hexagonal ordered InSe0.5S0.5 [P63mc], isolated sheet, 1-layer by PET-OMat-S+D3(BJ) (machine-learned potential) -> energy of cleavage 0.31 J/m²
CsCl-type ScAl by DFT-PBEsol -> cell parameter a 3.345 Å, ρ_calc 3.193 g/cm³, mean NN distance 2.896 Å; vs measured: a = 3.45 Å (CsCl type, 298 K)
cubic nickel silicide (Ni3Si7) [Im-3m] by DFT-r2SCAN -> formation energy per atom -0.02 eV/atom
orthorhombic cerium molybdenum boride (CeMoB4) [Cmmm] by DFT-r2SCAN -> calculated energy band gap 0.00 eV
monoclinic sodium palladium oxide (Na2PdO3) [C2/m] by evGW0 from r2SCAN -> smallest direct gap from eigenvalue self-consistent GW0 3.21 eV
trigonal Ba-Pt compound Ba2Pt [P-3m1] by r2SCAN+rVV10 -> net magnetization 0.00 μB/atom
cubic lithium borohydride [P213] by rev-vdW-DF2 -> formation energy per atom -0.33 eV/atom; vs measured: LiBH4 (Pnma): formation enthalpy = -184 kJ/mol, or -0.318 eV/atom (298 K)
tetragonal Lu-Au-Sn compound Lu2Au2Sn [P42/mnm] by DFT-r2SCAN -> formation energy per atom -0.87 eV/atom